Calculated properties

According to r2SCAN0, orthorhombic Ca₇La₂SmLuO₉ [Cmmm, orthorhombic] has a density of 5.31 g/cm3 and a decomposition energy (negative if stable) of 67 meV atom⁻¹.

At the r2SCAN+rVV10 level, ZnTiO₃ (0001) with a Pt (111) overlayer (remark: this method failed a lab check: a work of adhesion's change between two substrates) shows an interfacial cleavage energy of 1.12 J m-2, a W_ad (capped at 2γ_metal) of 1.12 J m-2 and a Young's contact angle of 118 degrees.

According to r2SCAN+rVV10, tetragonal thallium monoselenide [I4/mcm, tetragonal] (calculated at 300 K) has a median phonon group velocity (heat-carrying modes, minimum-κ direction) of 0.68 km/s and a median relaxation time τ of the heat carriers in the most thermally resistive direction of 4.7 ps.

At the r2SCAN+rVV10 level, monoclinic La₄Br₅Cl [C2/m, monoclinic] shows a La-5d N(E_F) per eV per La atom of 0.55, a La-4f N(E_F) per eV per La atom of 0.15, a Br-4p N(E_F) per eV per Br atom of 0.028 and a Cl-3p N(E_F) per eV per Cl atom of 0.067.

According to r2SCAN+rVV10, monoclinic KYI₄ [C2/m, monoclinic] has an Y–I nearest-neighbor distance of 2.98 Å and a K–I nearest-neighbor distance of 3.46 Å.

According to r2SCANh+SOC, orthorhombic BaCaBeSb₂ [Cmc2₁, orthorhombic] (under 1.5 GPa pressure) has a calculated direct band gap of 0.866 eV.

At the r2SCAN level, orthorhombic Y₃Rh₄In₄ [Immm, orthorhombic] shows a number of electrons in occupied 4d states per Y atom of 1.9, a band center ε_4d − E_F of occupied Y states of -2.44 eV, a number of electrons in occupied 4d states per Rh atom of 8.5, a band center ε_4d − E_F of occupied Rh states of -2.25 eV, a number of electrons in occupied 5s states per In atom of 1.1 and a band center ε_5s − E_F of occupied In states of -6.17 eV.

At the r2SCAN+rVV10 level, a tetragonal Ta₄N₅ (100)/rhombohedral BaGeF₆ (112̄0) stack (remark: this method failed a lab check: work of separation) shows a work of separation (WoS) of 0.570 J m-2.

At the r2SCAN+rVV10 level, a film of chalcopyrite AgGaTe₂ (110) on tetragonal AgInSe₂ (110) (remark: not checked against measurements) shows a valence-band offset (AgGaTe₂ minus AgInSe₂) of 0.49 eV and a conduction-band offset (AgGaTe₂ minus AgInSe₂) of 0.77 eV.

According to r2SCAN, monoclinic Ba₂Zn₂AsPO [Cm, monoclinic] has a formation energy of -1.40 eV/atom.

At the r2SCAN+U level, monoclinic TlUCl₅ [C2/c, monoclinic] shows a volume of 34.6 Å³/atom.

According to r2SCAN, trigonal Ga₂AlBSb₄ [P3m1, trigonal] (biaxially strained by -1% in the (0001) plane) has a volume of 25.8 Å³/atom.

At the HSE06 level, bismuth-site tin (SnBi) in tetragonal bismuth copper oxyselenide [P4/nmm, tetragonal] shows a (0/−) level relative to the valence band maximum of 0.00 eV and a (0/−) level's depth below the conduction band minimum of 1.13 eV.

According to r2SCAN, rhombohedral Y₄RhCu₂Zn [R3̄m, rhombohedral] has a mean Bader atomic volume of yttrium of 16.3 Å^3, a mean Bader atomic volume of rhodium of 29.8 Å^3, a mean Bader atomic volume of copper of 23.7 Å^3 and a mean Bader atomic volume of zinc of 25.6 Å^3.

According to r2SCAN, a neutral vacancy on the vanadium sublattice (v(V)) (next to 4 Al and 10 V) in orthorhombic V₃Al [Cmmm, orthorhombic] (36 atoms per supercell) has a density of electronic states g(E) within roughly 0.4 eV on either side of the Fermi level of 1.095 states/eV per atom.

According to r2SCAN, the (121) surface of Nb5Mn4P4 [I4/m] (ending in Mn over P and Mn) has a magnetic moment within the atomic spheres of the uppermost Mn atoms of 3.51 μB.

At the r2SCAN level, LiBaInF6 [P-31c] shows a main component V_zz of the EFG tensor at Li of -0.051 ×10²¹ V/m², an EFG asymmetry parameter η at the Li site of 0.00, a magnitude of the Li quadrupole coupling constant of 0.049 MHz, a highest ν_NQR(Li) of 0.024 MHz, a main component V_zz of the EFG tensor at Ba of -6.84 ×10²¹ V/m² and an EFG asymmetry parameter η at the Ba site of 0.00.

According to r2SCAN+rVV10, tetragonal Rb₂CdSnSe₄ [I4̄2m, tetragonal] has a m_e* in the ab plane of 0.42 m₀ and a conduction-band effective mass along c of 0.23 m₀.

According to r2SCAN, tetragonal YPt₉In₂ [P4/mmm, tetragonal] has a mean Bader effective charge Q_B of Y of 1.80 e, a mean Bader effective charge Q_B of Pt of -0.45 e and a mean Bader effective charge Q_B of In of 1.13 e.

At the r2SCAN level, monoclinic Y₆AlGaSe₄ [C2/m, monoclinic] (biaxially strained by +1.5% in the (001) plane) shows a lowest optical phonon frequency at Γ (imaginary shown as negative) of 83.63 cm^-1.

According to r2SCAN, orthorhombic In₂VO₅ [Pnma, orthorhombic] has a formation energy of -2.14 eV/atom.

According to r2SCAN, hexagonal Ta₂Ni₃Zn [P6₃/mmc, hexagonal] has an unscreened free-carrier plasma energy ħω_p of 3.02 eV, a lowest unscreened intraband plasma energy over electric-field directions of 2.96 eV, a lowest-energy plasmon of 18.48 eV, a localised surface plasmon Q factor (−ε_1/ε_2) for 633 nm light of 0.10, an opaque-surface solar absorptance α_sol of 36 % and a luminous transmittance T_lum for a 10 nm thin film of 17 %.

At the r2SCAN+rVV10 level, orthorhombic rubidium lead triiodide [Pnma, orthorhombic] shows a mean Rb on-site force constant of 18 N/m, a mean Pb on-site force constant of 56 N/m and a mean I on-site force constant of 36 N/m.

At the r2SCAN level, monoclinic thorium titanate [C2/c, monoclinic] shows a calculated min. direct gap (incl. SOC) of 3.76 eV.